Calculated properties

Q: What does r²SCAN give for Ca2Ge2Si [C2/m, No. 12]?
A: The interband ε2 (0.5 eV) is 31, the interband ε2 (0.75 eV) is 18, the interband ε2 (1 eV) is 19, the interband ε2 (1.25 eV) is 21, the interband ε2 (1.5 eV) is 17 and the interband ε2 (2 eV) is 13.

Task: estimate the r²SCAN+rVV10 result for alpha-Bi2O2(SeO3).
Answer: percent change of axes for 1 percent of volume (a) 0.48, percent change of axes for 1 percent of volume (b) 0.31 and percent change of axes for 1 percent of volume (c) 0.22

Task: estimate the LDA result for Mn4SnSe8 [R-3m, No. 166] (FM state).
Answer: magnetic moment 1.1 μB/atom

Task: estimate the r²SCAN result for KBaPb4 [F-43m, No. 216].
Answer: permittivity at 633 nm (ε1) -10 and permittivity at 633 nm (ε2) 5.3

Task: estimate the BLYP result for Na2WO4 [Fd-3m].
Answer: lattice constant a 9.314 Å
Measurements on it find a = 9.108 Å (spinel).

Q: What does HSE06 give for Al on Sn's site next to Ga on Sn's site in rutile SnO2 [P42/mnm]?
A: The binding energy (positive if they attract) (Fermi level at mid-gap) is -0.29 eV and the binding energy (positive if they attract) (Fermi level at the conduction band's bottom) is -0.40 eV.

Q: What does r²SCAN+rVV10 give for cubic K2PtCl6(100) with a cubic NaF(100) overlayer, fit 2?
A: The work of separation is 0.201 J/m², the shortest distance across is 2.72 Å and the interface dipole is -0.702 eV.

Q: What does DD-RSH-CAM give for MgCd2HgS4 [Pm, No. 6] (ε_[001] = -2.4%, uniaxial)?
A: The calculated smallest direct gap is 2.666 eV.

Task: estimate the HSE06 result for Ba2Ca2ZnCu [Amm2] (remark: doubtful: it includes the strain energy of another functional's geometry).
Answer: formation energy -0.1 eV/atom

Q: What does WC give for Ag2HgGeSSe3 (010) [Cm, No. 8] (slab thickness = 16.6 Å) (remark: doubtful: it includes the strain energy of another functional's geometry)?
A: The surface energy is 0.4 J/m2.

Task: estimate the r²SCAN result for RaRh4O8 [R-3m, No. 166].
Answer: states at the Fermi level per eV per atom of its element (Ra 6d) 0.036, states at the Fermi level per eV per atom of its element (Rh 4d) 0.96 and states at the Fermi level per eV per atom of its element (O 2p) 0.30

Task: estimate the r²SCAN result for Ti3Al2Bi [P4/nmm, No. 129].
Answer: formation energy -0.2 eV/atom

Q: What does r²SCAN+rVV10 with HSE06 band edges give for ordered Mg0.25Cd0.75Te [P-43m, No. 215]?
A: The p type limit above valence band is 0.01 eV and the n type limit below conduction band is -0.10 eV.

Q: What does r²SCAN give for Y3Pt4Ge13 [Cc, No. 9]?
A: The states at the Fermi level per eV per atom of its element (Y 4d) is 0.30, the states at the Fermi level per eV per atom of its element (Pt 5d) is 0.18, the states at the Fermi level per eV per atom of its element (Ge 4s) is 0.059 and the states at the Fermi level per eV per atom of its element (Ge 4p) is 0.17.

Q: What does PBEsol give for LaZnPO [P4/nmm]?
A: The volume is 17 Å³/atom.

Q: What does PBEsol give for ordered Al0.25In0.75P [P-43m, No. 215] (ε_[111] = -2%, uniaxial) (remark: doubtful)?
A: The static dielectric constant is 13.

Q: What does r²SCAN+U give for CoSnO3 (cobalt metastannate) [R3c, No. 161]?
A: The magnetic moment is 0.0 μB/atom.

Task: estimate the PBEsol result for HfRhPdZn [I-4m2, No. 119].
Answer: lowest optical phonon at the zone centre (negative if imaginary) 131.8 cm⁻¹

Q: What does PET-OMat-S (machine-learned potential) give for CaCrMnP2 [I-4m2, No. 119] (-1.5% (100) biaxial strain)?
A: The energy relative to the unstrained cell is 2.752 meV/atom and the mean in-plane stress, positive in tension is -1.862 GPa.

Task: estimate the HSE06 result for MnFeB8 [P2/m, No. 10].
Answer: volume 7 Å³/atom

Task: estimate the r²SCAN result for the (010) surface of Mn5Ir [Cmmm].
Answer: surface energy 1.7 J/m2

Task: estimate the r²SCAN+rVV10 result for BiSc4Te3 [I4/mmm, No. 139].
Answer: states at the Fermi level per eV per atom of its element (Bi 6s) 0.007, states at the Fermi level per eV per atom of its element (Bi 6p) 0.099, states at the Fermi level per eV per atom of its element (Sc 3d) 1.08, states at the Fermi level per eV per atom of its element (Te 5s) 0.005 and states at the Fermi level per eV per atom of its element (Te 5p) 0.058

Task: estimate the r²SCAN result for Ba5BiSbO2 [Cm, No. 8].
Answer: formation energy -1.9 eV/atom

Q: What does r²SCAN give for Ag3BrF5 [C2/m]?
A: The electrons per atom (filled shells, Ag 4d) is 9.4, the band centre from the Fermi level (filled shells, Ag 4d) is -2.92 eV, the electrons per atom (filled shells, Br 4p) is 5.2, the band centre from the Fermi level (filled shells, Br 4p) is -2.69 eV, the electrons per atom (filled shells, F 2p) is 5.6 and the band centre from the Fermi level (filled shells, F 2p) is -3.59 eV.

Q: What does r²SCAN give for CoB (cobalt monoboride) [Pnma, No. 62]?
A: The formation energy is -0.3 eV/atom.

Q: What does r²SCAN give for Ti3Mn2Co [P4/mmm, No. 123]?
A: The mean spins within spheres (Mn) is 1.34 μB and the mean spins within spheres (Co) is 1.03 μB.

Task: estimate the r²SCAN result for FeIr4CuGa2 [P4/mmm, No. 123].
Answer: interband ε2 (3 eV) 18 and interband ε2 (5 eV) 7.2

Task: estimate the r²SCAN result for Fe3Ni2Rh [Cmmm].
Answer: resistivity times mean free path along worst axis 11.9 ×10⁻¹⁶ Ω m² and spin polarisation of current 36 %

Task: estimate the r²SCAN result for Hf2Co2Ni [Immm, No. 71].
Answer: plasma frequency 2.75 eV, rms Fermi velocity 2.38 ×10⁵ m/s, resistivity times mean free path 17.0 ×10⁻¹⁶ Ω m², lowest plasma frequency 2.47 eV, highest plasma frequency 2.97 eV and resistivity times mean free path along best axis 15.0 ×10⁻¹⁶ Ω m²

Task: estimate the HISS result for Ni2SbTe3 [P-3m1, No. 164].
Answer: density of states within about 0.4 eV of the Fermi level 0.374 states/eV per atom

Task: estimate the r²SCAN result for Zn4P6N12S [I-43m, No. 217].
Answer: elastic constant (C11) 256 GPa, elastic constant (C12) 121 GPa and elastic constant (C44) 103 GPa

Q: What does HSE06 give for a neutral Ni vacancy in Ni2AuIn [P4/mmm] (32-atom cell, from the pure elements) (remark: doubtful: it includes the strain energy of another functional's geometry)?
A: The formation energy is 0.5 eV.